* Ga4PtIr3Ca2 [P-4m2]: DFT-r2SCAN unit-cell volume 182.0 Å³, number of formula units Z 1
* Al5Ba4Si3 [P-6m2]: DFT-r2SCAN volume of the unit cell (12 atoms) 346.1 Å³, volume per atom 28.84 Å³